Simulation summary

## MgHgS2 in Cm
r2SCAN meta-GGA results
energy above the hull (EAH): 36 meV per atom
atomisation energy per atom: 2.94 eV/atom
density: 4.95 g/cm3
formation energy per atom including spin-orbit coupling: -0.930 eV/atom

## Na7O2I2Cl in I4/mmm
r2SCAN meta-GGA results
energy above the hull (EAH): 6 meV per atom
atomisation energy per atom: 2.95 eV/atom
density: 3.08 g/cm3
formation energy per atom including spin-orbit coupling: -1.528 eV/atom

## Li3ReH6 in Cmc21
r2SCAN meta-GGA results
energy above the hull (EAH): 27 meV per atom
atomisation energy per atom: 2.96 eV/atom
density: 4.55 g/cm3
formation energy per atom including spin-orbit coupling: -0.317 eV/atom

## Na2BaNpF8 in I-4m2
r2SCAN meta-GGA results
energy above the hull (EAH): 25 meV per atom
atomisation energy per atom: 5.02 eV/atom
density: 5.12 g/cm3
formation energy per atom including spin-orbit coupling: -3.723 eV/atom

## Li2FeV(PO4)2F2 in P-1
r2SCAN+U results
energy above the hull (EAH): 0.0 meV per atom
density: 3.32 g/cm3

## RaEuHfZrO6 in F-43m
r2SCAN meta-GGA results
energy above the hull (EAH): 45 meV per atom
atomisation energy per atom: 6.80 eV/atom
density: 8.44 g/cm3
formation energy per atom including spin-orbit coupling: -3.519 eV/atom

## BaMnRuO6 in P312
r2SCAN+U results
energy above the hull (EAH): 14 meV per atom
density: 5.03 g/cm3

## Rb2SiTe3 in C2/m
r2SCAN+rVV10 results
energy above the hull (EAH): 10 meV per atom
atomisation energy per atom: 3.12 eV/atom
density: 4.01 g/cm3
formation energy per atom including spin-orbit coupling: -0.786 eV/atom

## AgTeO3 in P21/c
r2SCAN meta-GGA results
energy above the hull (EAH): 0.0 meV per atom
atomisation energy per atom: 3.53 eV/atom
density: 6.85 g/cm3
formation energy per atom including spin-orbit coupling: -0.785 eV/atom

## Cs4PrAc3S8 in R-3m
r2SCAN+rVV10 results
remark: 4f levels left out
energy above the hull (EAH): 6 meV per atom
density: 4.94 g/cm3
formation energy per atom including spin-orbit coupling: -2.155 eV/atom

## Ga2AtBr in C2/m
r2SCAN+rVV10 results
energy above the hull (EAH): 18 meV per atom
density: 5.10 g/cm3
formation energy per atom including spin-orbit coupling: -0.380 eV/atom

## K2LiTl3I6 in C2/m
r2SCAN+rVV10 results
energy above the hull (EAH): 33 meV per atom
atomisation energy per atom: 2.73 eV/atom
density: 5.10 g/cm3
formation energy per atom including spin-orbit coupling: -1.072 eV/atom

## chalcopyrite magnesium silicon nitride in I-42d
r2SCAN meta-GGA results
energy above the hull (EAH): 33 meV per atom
atomisation energy per atom: 5.33 eV/atom
density: 3.16 g/cm3
expt.: MgSiN2 (Pna21): density = 3140 kg/m³ (ceramic, 300 K)

## C6H12K2MnN8O16 in P-1
r2SCAN+U+rVV10 results
energy above the hull (EAH): 414 meV per atom
density: 2.11 g/cm3

## RbAg3GeS4 in P21/m
r2SCAN+rVV10 results
energy above the hull (EAH): 52 meV per atom
atomisation energy per atom: 3.45 eV/atom
density: 4.59 g/cm3

## Cs2TcBr5F in I4mm
r2SCAN+rVV10 results
energy above the hull (EAH): 35 meV per atom
atomisation energy per atom: 3.42 eV/atom
density: 4.45 g/cm3

## RbLi2AcBr6 in R-3
r2SCAN+rVV10 results
energy above the hull (EAH): 92 meV per atom
atomisation energy per atom: 3.65 eV/atom
density: 3.69 g/cm3
formation energy per atom including spin-orbit coupling: -1.968 eV/atom

## LaAs3O9 in Cmcm
r2SCAN meta-GGA results
energy above the hull (EAH): 89 meV per atom
atomisation energy per atom: 4.70 eV/atom
density: 5.85 g/cm3

## K2BaNpS4 in P2/m
r2SCAN+rVV10 results
energy above the hull (EAH): 55 meV per atom
atomisation energy per atom: 4.55 eV/atom
density: 4.15 g/cm3
formation energy per atom including spin-orbit coupling: -1.895 eV/atom

## Ra2Pb3O8 in C2/m
r2SCAN meta-GGA results
energy above the hull (EAH): 9 meV per atom
atomisation energy per atom: 4.26 eV/atom
density: 8.32 g/cm3
formation energy per atom including spin-orbit coupling: -1.580 eV/atom

## Cs2PdH4F10 in P21/c
r2SCAN meta-GGA results
energy above the hull (EAH): 0.0 meV per atom
atomisation energy per atom: 3.43 eV/atom
density: 3.72 g/cm3

## Ag2MgF4 in Cmmm
r2SCAN meta-GGA results
energy above the hull (EAH): 67 meV per atom
atomisation energy per atom: 3.81 eV/atom
density: 4.74 g/cm3

## TlInSn2Cl8 in P-1
r2SCAN+rVV10 results
energy above the hull (EAH): 36 meV per atom
atomisation energy per atom: 3.15 eV/atom
density: 4.29 g/cm3
formation energy per atom including spin-orbit coupling: -1.256 eV/atom

## orthorhombic LGSe
r2SCAN meta-GGA results
energy above the hull (EAH): 0.0 meV per atom
atomisation energy per atom: 3.42 eV/atom
density: 4.15 g/cm3
expt.: density = 4.24 g/cm³ (single crystal, calculated from X-ray cell)